{"compound": "LaPa3As4 (lanthanum protactinium arsenide)", "space_group": "#221", "method": "r2SCAN", "cell volume V [Å³]": 201.8, "number of formula units Z": 1}
{"compound": "cubic perovskite SrNbO3", "space_group": "#221", "method": "PBEsol", "unit cell volume [Å³]": 64.91, "number of formula units Z": 1, "volume per atom [Å³]": 12.98}